Computed values

Task: estimate the DFT (r2SCAN) result for ordered Cd0.25Zn0.75O (Pmn2_1) (remark: without LO-TO splitting).
Answer: highest Γ-point phonon frequency 547 cm^-1

Q: What does DFT (r2SCAN) give for LaAl2Si2 (lanthanum aluminum silicide) (P-3m1) (+3% biaxial strain in the (0001) plane, other dimensions held) (remark: without LO-TO splitting)?
A: The highest Γ-point phonon frequency is 332 cm^-1.

Q: What does hybrid DFT (HSE06) give for BaMgAg2Si (I-4m2) (remark: without LO-TO splitting)?
A: The highest Γ-point phonon frequency is 217 cm^-1.

Q: What does r2SCAN+rVV10 give for HfSnS3 (hafnium tin sulfide) (Pnma) (remark: without LO-TO splitting)?
A: The highest Γ-point phonon frequency is 336 cm^-1.

Task: estimate the SevenNet-l3i5 (machine-learned potential) result for Mn8CN (Fm-3m) (remark: without LO-TO splitting).
Answer: highest Γ-point phonon frequency 798 cm^-1

Q: What does rVV10 give for PdNb2S4Se2 (C2/m) (remark: without LO-TO splitting)?
A: The highest Γ-point phonon frequency is 357 cm^-1.

Task: estimate the HSE06+D3(BJ) result for WReS3Se (P3m1) (remark: without LO-TO splitting).
Answer: highest Γ-point phonon frequency 462 cm^-1

Q: What does DFT (r2SCAN) give for Pb5Si3 (lead silicide) (Amm2) (remark: without LO-TO splitting)?
A: The highest Γ-point phonon frequency is 446 cm^-1.

Q: What does DFT (PBEsol) give for CuLaOS (P4/nmm) (on the lattice of LaCuOSe) (remark: without LO-TO splitting)?
A: The highest Γ-point phonon frequency is 440 cm^-1.

Task: estimate the DFT (r2SCAN) result for Sr2WO5 (strontium tungsten oxide) (C2/c) (remark: has imaginary modes; without LO-TO splitting).
Answer: highest Γ-point phonon frequency 881 cm^-1

Q: What does r2SCAN+U give for GaAlCr2O6 (gallium aluminum chromium oxide) (R3) (remark: without LO-TO splitting)?
A: The highest Γ-point phonon frequency is 698 cm^-1.

Q: What does DFT (r2SCAN) give for SnCd4Se5 (tin cadmium selenide) (I-4) (+3% biaxial strain in the (001) plane, other dimensions held) (remark: without LO-TO splitting)?
A: The highest Γ-point phonon frequency is 160 cm^-1.

Task: estimate the DFT (r2SCAN) result for SrAu2P4 (strontium gold phosphide) (Fddd) (remark: without LO-TO splitting).
Answer: highest Γ-point phonon frequency 453 cm^-1

Task: estimate the PET-MAD-S 1.6 (machine-learned potential) result for AlB3N2P2 (Pmm2) (remark: without LO-TO splitting).
Answer: highest Γ-point phonon frequency 1301 cm^-1

Task: estimate the DFT (r2SCAN) result for BaCuInF7 (barium copper indium fluoride) (C2/c) (remark: without LO-TO splitting).
Answer: highest Γ-point phonon frequency 520 cm^-1

Q: What does DFT (r2SCAN) give for Ru3PtY2Ba6O18 (P3m1) (remark: without LO-TO splitting)?
A: The highest Γ-point phonon frequency is 799 cm^-1.